Simulation summary

crystal	space group	case	theory	electronic permittivity, as AMSET was given it
Ba2GeP4	I-42d	temperature: 600, bands: hse06, carriers: electrons, doping: 19	perturbation theory (r²SCAN)	9.2
K2PbIn2O6	C2/m	-	perturbation theory (r²SCAN)	3.6